Computed values

Calculations on conduction electrons in MgSn(SO4)2 [C2/m, no. 12] with HSE06 with spin–orbit coupling yield a Seebeck coefficient at 300 K (doping 1e+18 per cm³) of -618 μV/K, a Seebeck coefficient at 300 K (doping 1e+19 per cm³) of -421 μV/K, a Seebeck coefficient at 300 K (doping 1e+20 per cm³) of -231 μV/K and a Seebeck coefficient at 300 K (doping 1e+21 per cm³) of -84 μV/K.